First-principles data

| crystal | space group | case | theory | remark | result |
|---|---|---|---|---|---|
| MnSn2 | I4/mcm | at 300 K | DFT (r2SCAN) | - | cubic forces at classical thermal displacements percent of harmonic 23; four phonon percent of heat carrying phonons scattering 12; tunnelling percent of conductivity 5 |
| Sr4Bi2N | I4/mmm | - | r2SCAN+rVV10 | - | electrons per atom (filled shells, Bi 6s) 1.8; band centre from the Fermi level (filled shells, Bi 6s) -9.48 eV; electrons per atom (filled shells, Bi 6p) 4.8; band centre from the Fermi level (filled shells, Bi 6p) -0.82 eV; electrons per atom (filled shells, N 2p) 4.7; band centre from the Fermi level (filled shells, N 2p) -0.92 eV |
| In$_5$S$_5$Cl | P2$_1$/m | - | DFT (r2SCAN) | - | bulk over shear modulus 1.94; longitudinal sound speed 3.65 km/s; transverse sound speed 2.02 km/s; mean sound speed 2.25 km/s; Debye temperature 230 K; minimum lattice thermal conductivity 0.51 W/(m K) |
| C$_{15}$H$_{11}$ClN$_4$ | P$\bar{1}$ | - | r2SCAN+rVV10 | - | mean electron mass 6.30 electron masses |
| K$_5$SbO$_4$Br$_2$ | Amm2 | - | r2SCAN+rVV10 shifted to the HSE06 gap | - | refractive index at long wavelengths 1.65; electronic permittivity 2.74; refractive index at 589 nm 1.68; birefringence at long wavelengths 0.010; birefringence at 589 nm 0.010; Abbe number 32 |
| ordered Hf$_{0.5}$Zr$_{0.5}$O$_2$ | Pc | nearest-neighbor Sc$_\text{Hf}$–W$_\text{Hf}$ pair, chemically ordered alloy | hybrid DFT (HSE06) | some electrons of Sc_Hf–W_Hf(-4) may be the host's own; some electrons of W_Hf(-3) may be the host's own | binding energy (positive if they attract) (Sc_Hf(-1) + W_Hf(-3) → Sc_Hf–W_Hf(-4)) -0.29 eV |
| monolayer MoSe2 on Sn(100) | - | - | r2SCAN+rVV10 | - | unrelaxed work of separation 0.412 J/m²; spacing 3.30 Å; work function of the contact 4.21 eV; change of vacuum level on adding the sheet 0.302 eV |
| BaZn(SeO$_3$)$_2$ | P2$_1$/c | - | DFT (r2SCAN) | - | rms displacement at 298 K (Ba, a) 0.115 Å; rms displacement at 298 K (Ba, b) 0.120 Å; rms displacement at 298 K (Ba, c) 0.105 Å; rms displacement at 298 K (Zn, a) 0.110 Å; rms displacement at 298 K (Zn, b) 0.122 Å; rms displacement at 298 K (Zn, c) 0.116 Å |
| Ir5In6 | Immm | - | DFT (r2SCAN) | - | energy of formation -0.19 eV per atom |
| BSeF | R3m | - | hybrid DFT (HSE06) | - | electronic permittivity 4.34; refractive index 2.08; birefringence 0.695; reflectance below the gap 0.123; electronic polarisability 5.98 Å³ per formula unit |
| MnAu5Sb | P4/mmm | - | DFT (r2SCAN) | - | energy of formation -0.07 eV per atom |
| Mg$_2$TiSn intermetallic | P4/mmm | - | DFT (r2SCAN) | - | absorption of a small sphere in water (400 to 700 nm) 12 μm²/μm³; absorption of a small sphere in water (700 to 1350 nm) 3.5 μm²/μm³ |
| orthorhombic praseodymium borate | - | Si$_\text{B}$ defect | r2SCAN with HSE06 band edges | 4f levels left out | transition level above valence band (+1/0) 3.69 eV; transition level below conduction band (+1/0) 2.65 eV; transition level above valence band (0/-1) 3.82 eV; transition level below conduction band (0/-1) 2.52 eV |
| Cu$_2$CdSiSe$_3$S | Cm | (001) surface, outermost layer half a plane of Cu, subsurface 2 Se, from the bulk band edges | hybrid DFT (HSE06) | - | surface ionization energy 5.29 eV |
| Mg2PbCl6 | P-31m | - | PET-MAD-S 1.6 (machine-learned potential) | - | shear modulus (Hill average) 16.55 GPa; Young's modulus (Hill average) 43.45 GPa; elastic constant C11 65.74 GPa; elastic constant C12 30.56 GPa; elastic constant C13 27.73 GPa; elastic constant C33 48.59 GPa |
| antimony trioxide | Pccn | Te$_\text{Sb}$ defect | r2SCAN with HSE06 band edges | - | zero phonon line (hole capture at charge -3) 1.87 eV; relaxation energy (hole capture at charge -3) 0.76 eV; mean phonon energy (hole capture at charge -3) 46 meV; classical barrier to nonradiative capture (hole capture at charge -3) 0.41 eV; emission peak if radiative (hole capture at charge -3) 1.11 eV; emission width at 300 K (hole capture at charge -3) 0.52 eV |
| Ag$_2$GaSn intermetallic | P2$_1$/m | - | DFT (r2SCAN) | - | permittivity at 633 nm (ε1) -20; permittivity at 633 nm (ε2) 21 |
| Cd2GeCl6 | P-31m | - | r2SCAN+rVV10 | - | distance to the next valence band 1.29 eV |
| Y$_5$Ir$_2$Pb intermetallic | I4/mcm | - | DFT (r2SCAN) | - | net spin moment (with spin-orbit coupling) 0.47 μB per formula unit |
| HfNi5 | P6/mmm | - | DFT (r2SCAN) | - | electrons per atom (filled shells, Hf 5d) 3.0; band centre from the Fermi level (filled shells, Hf 5d) -3.00 eV; electrons per atom (filled shells, Ni 3d) 8.8; band centre from the Fermi level (filled shells, Ni 3d) -2.23 eV |
| Bi$_2$Se$_2$S | R3m | Sm$_\text{Bi}$ defect, 3a site at x = 0, y = 0, z = 0.2, growth conditions giving the lowest defect formation energy | r2SCAN+rVV10 with HSE06 band edges | - | formation energy with Fermi level in mid gap 0.40 eV |
| ZrTiS6 | Pm | +3.6% shear strain between [010] and [001] | r2SCAN+D3(BJ)-ATM | - | computed band gap 0.87 eV |
| Ti$_2$CoRhBi$_2$ intermetallic | Pm | - | DFT (r2SCAN) | - | mean Bader charge (Ti) 1.38 e; mean Bader charge (Co) -0.88 e; mean Bader charge (Rh) -1.29 e; mean Bader charge (Bi) -0.29 e |
| titanium nickel indium antimonide Ti$_2$Ni$_2$InSb | I$\bar{4}$2d | - | HSE06 + spin-orbit coupling | - | undoped conductivity over relaxation time (300 K) 5.4e-05 ×10¹⁸ per Ω m s; undoped conductivity over relaxation time (600 K) 0.052 ×10¹⁸ per Ω m s; undoped conductivity over relaxation time (900 K) 0.63 ×10¹⁸ per Ω m s |
| YbCuBi intermetallic | P6$_3$/mmc | - | DFT (r2SCAN) | - | reflectance (450 nm) 55 %; reflectance (550 nm) 56 %; reflectance (633 nm) 53 %; reflectance (650 nm) 52 % |
| strontium manganese molybdenum oxide Sr$_2$MnMoO$_6$ | I4/m | - | r2SCAN+U | - | energy of formation -2.63 eV per atom |
| arsenopyrite-type RuSbTe | - | Se$_\text{Te}$ defect, at the allowed chemical potentials that minimize its formation energy | r2SCAN with HSE06 band edges | - | formation energy with Fermi level at valence band top (charge 0) 0.20 eV; formation energy with Fermi level at valence band top (charge -2) 2.63 eV |
| V$_6$AuSn intermetallic | Amm2 | - | DFT (r2SCAN) | - | volume 15.2 Å³ per atom |
| Ta$_2$CTe$_2$ | R$\bar{3}$m | - | r2SCAN+rVV10 | - | field gradient Vzz (Ta) -4.31 ×10²¹ V/m²; field gradient's asymmetry (Ta) 0.00; quadrupole coupling size (Ta) 330 MHz; highest NQR line (Ta) 70.8 MHz; field gradient Vzz (C) -0.04 ×10²¹ V/m²; field gradient Vzz (Te) -14.8 ×10²¹ V/m² |
| Mg2CdZn2S5 | I-4m2 | at 600 K | DFT (r2SCAN) | - | lattice thermal conductivity (a) 4.9 W/(m K); lattice thermal conductivity (b) 4.9 W/(m K); lattice thermal conductivity (c) 2.8 W/(m K) |
| Co$_3$Ga intermetallic | I4/mmm | (100) surface, 3.6 Å thick | DFT (r2SCAN) | - | work function 4.38 eV |
| La$_2$Ir$_2$Cu intermetallic | Immm | - | PBEsol + spin-orbit coupling | - | resistivity at 300 K 48.0 μΩ cm |